First-principles data

r²SCAN shifted to the HSE06 gap gives Na2Tm2US6 (space group C2/m) a refractive index along c* at a wavelength of 589 nm of 2.06, a refractive index n at 15° from [100] (λ = 589 nm) of 2.25 and a refractive index at 589 nm for light polarized at 15° to b of 2.25. r²SCAN shifted to the HSE06 gap predicts that AcFeN2 (space group P3121) has an ordinary index n$_o$ at 589 nm (E ⊥ c) of 3.40 and an index of refraction along c at a wavelength of 589 nm of 3.65. r²SCAN+rVV10 shifted to the HSE06 gap predicts that Sr$_4$PbTe$_5$ (space group No. 139) has an ordinary index n$_o$ at 589 nm (E ⊥ c) of 4.09 and an index of refraction along c at a wavelength of 589 nm of 2.87. r²SCAN+U+rVV10 shifted to the HSE06 gap gives Cu3NiCl8 (space group C2/m) a n (λ = 589 nm, E nearly ⊥ bc) of 1.92, a n at 589 nm along the indicatrix axis 9° from the crystallographic c axis of 2.21 and a b-axis refractive index at 589 nm of 2.24.